{"compound": "CaReO₄", "space_group": "I4₁/a", "system": "(118) face", "method": "r2SCAN meta-GGA", "γ_surf [J/m2]": 0.68}
{"compound": "YCuP₂", "space_group": "P4/nmm", "method": "r2SCAN meta-GGA", "real part of the dielectric constant at a wavelength of 633 nm": 3.3, "imaginary part of the dielectric constant at a wavelength of 633 nm": 11}
{"compound": "K₆Ge₂O₇", "space_group": "P2₁/c", "method": "r2SCAN shifted to the HSE06 gap", "refractive index along the b axis at 589 nm": 1.61, "refractive index at 589 nm for light polarized nearly perpendicular to the ab plane": 1.63, "refractive index n at 8° from [100] (λ = 589 nm)": 1.63}
{"compound": "TbHg", "space_group": "Pm-3m", "method": "r2SCAN meta-GGA", "electron-phonon coupling strength": 0.67, "relative contribution of the three lowest phonon branches to λ [%]": 68, "SC transition temperature with 4f magnetism ignored [K]": 1.5, "Tc (anisotropic gap, no 4f moments) [K]": 1.5, "critical temperature Tc from McMillan's formula with 4f magnetism ignored [K]": 1.7, "Tc (Allen-Dynes, no 4f moments) [K]": 1.7}
{"compound": "Ga2Al2BP5", "space_group": "R3m", "system": "+1.5% biaxial strain in the (10-10) plane, other dimensions held", "method": "DFT (PBEsol)", "remark": "without LO-TO splitting", "maximum zone-center phonon frequency (no LO-TO splitting) [cm⁻¹]": 684}
{"compound": "Ru₈Ge", "space_group": "I4/mmm", "method": "DFT (PBEsol)", "average volume per atom [Å3/atom]": 13.5}
{"compound": "Mo on a CdSe(101̄0) substrate", "method": "r2SCAN with HSE06 band edges", "remark": "this method failed a lab check: a barrier's change between two contacts on one III–V crystal; this method failed a lab check: a barrier's change between two nitrides or other such compounds on Si or Ge", "Ec − EF at the interface [eV]": -0.426, "EF − Ev at the interface [eV]": 1.84}
{"compound": "MgPt2Al", "space_group": "P4/mmm", "method": "HISS", "calculated band gap [eV]": 0.00}
{"compound": "In₂AlGaS₂Te₂", "space_group": "Pm", "method": "HSE06 hybrid DFT", "calculated band gap [eV]": 1.28}
{"compound": "SrSnTe₂", "space_group": "P4/mmm", "system": "p-type carriers", "method": "r2SCAN + SOC", "remark": "The undoped crystal's own electrons and holes change the coefficient by 10 μV/K or more up to 10¹⁸ per cm³ at 600 K and up to 10¹⁹ at 900 K, and the second set's often at heavier doping and lower temperature too. Those values hang on the gap, and on giving electrons and holes the same relaxation time. r2SCAN usually makes a gap too narrow. HSE06 gives these bands a gap of 0.50 eV", "Seebeck coefficient α for a doping density of 1e+18/cm³ at 900 K [μV K⁻¹]": 133, "Seebeck coefficient α for a doping density of 1e+19/cm³ at 900 K [μV K⁻¹]": 305, "Seebeck coefficient α for a doping density of 1e+20/cm³ at 900 K [μV K⁻¹]": 203, "Seebeck coefficient α for a doping density of 1e+21/cm³ at 900 K [μV K⁻¹]": 98}
{"compound": "Sr₂RhTiO₆", "space_group": "Fm3̄m", "method": "r2SCAN meta-GGA", "mean local plus induced spin moment per Rh atom [μ_B]": 0.99}
{"compound": "GaAl2BN4", "space_group": "P21", "method": "r2SCAN meta-GGA", "ρ [g cm⁻³]": 4.00, "energy above the convex hull of competing phases [meV per atom]": 139, "cohesive energy Ec [eV/atom]": 5.61}